MS1 run on HfSi5C4Ge2 in P3m1 finished: volume of the unit cell (12 atoms) = 168.6 Å³
PET-OMAD-S (machine-learned potential) run on Ca2InVO6 in P4/mmm finished: volume of the unit cell (10 atoms) = 123.2 Å³
GGA-PBE run on CuScO2 in P4/mmm finished: volume of the unit cell (Z = 1) = 42.80 Å³
PET-MAD-S 1.6+D3(BJ) (machine-learned potential) run on LaSAt in C2/m finished: volume of the unit cell = 436.5 Å³, number of atoms in the cell = 12
optPBE-vdW run on Pb2HgSe2Te in Cm finished: volume of the unit cell = 384.0 Å³, number of formula units Z = 2
r2SCAN+rVV10 run on BaBe2N2 in Pmc21 finished: volume of the unit cell = 139.5 Å³, number of atoms in the cell = 10
r2SCAN+rVV10 run on Ag2PbZnTe3S in Cm finished: volume of the unit cell (16 atoms) = 477.4 Å³, volume per atom = 29.84 Å³
r2SCAN+rVV10 run on InAlSe2 in Pnma finished: volume of the unit cell = 432.0 Å³, number of formula units Z = 4
HSE06 hybrid DFT run on NbRuCu4 in F-43m finished: volume of the unit cell = 305.3 Å³, number of atoms in the cell = 24
r2SCAN meta-GGA run on Ti3TaC2 in R-3m finished: volume of the unit cell (hexagonal axes) = 481.3 Å³, number of formula units Z = 6
GGA-PBEsol run on Ba2NF in R-3m finished: volume of the unit cell (hexagonal axes, 12 atoms) = 267.2 Å³
GGA-PBEsol run on Ni2PdAl in P4/mmm finished: volume of the unit cell = 48.29 Å³, number of atoms in the cell = 4
vdW-DF3-opt1 run on SrCa2SSe2 in Immm finished: volume of the unit cell (Z = 2) = 309.1 Å³, volume per atom = 25.76 Å³
HSE06 hybrid DFT run on LaTaN2O in Fmmm finished: volume of the unit cell = 520.2 Å³, number of formula units Z = 8
r2SCAN meta-GGA run on Hf4C2AsSe in P-6m2 finished: volume of the unit cell (Z = 1) = 126.0 Å³
r2SCAN meta-GGA run on BaNiAs2 in Cmcm finished: volume of the unit cell (16 atoms) = 346.2 Å³
r2SCAN meta-GGA run on FeCo4Pt6Cu in Pmm2 finished: volume of the unit cell = 162.1 Å³, number of atoms in the cell = 12, volume per atom = 13.51 Å³
r2SCAN meta-GGA run on SrMo2O4(AsO4)2 in P21/c finished: volume of the unit cell (Z = 2) = 476.7 Å³
B3LYP run on alpha-Mn2O3 in Pbca finished: volume of the unit cell (80 atoms) = 855.2 Å³
GGA-PBE run on In4BP5 in Cm finished: volume of the unit cell = 457.5 Å³, number of atoms in the cell = 20, volume per atom = 22.88 Å³
r2SCAN meta-GGA run on PtNi5Si3 in Amm2 (remark: doubtful: it relaxed to a cell whose proportions differ from the given one's by over 8%) finished: volume of the unit cell = 211.6 Å³, number of formula units Z = 2
PET-OMat-S+D3(BJ) (machine-learned potential) run on Ga4Se3S in Cm finished: volume of the unit cell = 379.3 Å³, number of atoms in the cell = 16, volume per atom = 23.70 Å³
r2SCAN meta-GGA run on Sn2Ge3Se3Te2 in R-3m finished: volume of the unit cell (hexagonal axes) = 778.3 Å³, number of formula units Z = 3
SevenNet-0 (machine-learned potential) run on InGaScAlO6 in R3 finished: volume of the unit cell (hexagonal axes) = 327.4 Å³, number of atoms in the cell = 30
r2SCANh run on Ti3SnO8 in P2 finished: volume of the unit cell (12 atoms) = 126.5 Å³, volume per atom = 10.54 Å³
SevenNet-0 (machine-learned potential) run on eta-Mn3N2 in I4/mmm (remark: not the ground state) finished: volume of the unit cell = 99.29 Å³, number of atoms in the cell = 10
GGA-PBEsol run on TaNb3N4 in P-6m2 finished: volume of the unit cell = 85.11 Å³, number of formula units Z = 1, volume per atom = 10.64 Å³
GGA-PBEsol run on Ca3La6BC2Ga3 in C2/m finished: volume of the unit cell (30 atoms) = 780.4 Å³
SevenNet-l3i5 (machine-learned potential) run on RhPdNiAl in F-43m finished: volume of the unit cell = 217.6 Å³, number of atoms in the cell = 16, volume per atom = 13.60 Å³
BEEF-vdW run on AuCu2Hg in I-4m2 finished: volume of the unit cell (Z = 2) = 132.7 Å³, volume per atom = 16.58 Å³
r2SCAN+U run on YCrO4 in I41/amd finished: volume of the unit cell (24 atoms) = 316.1 Å³
HSE06 hybrid DFT run on Cs2InPO4 in P213 finished: volume of the unit cell = 707.5 Å³, number of atoms in the cell = 32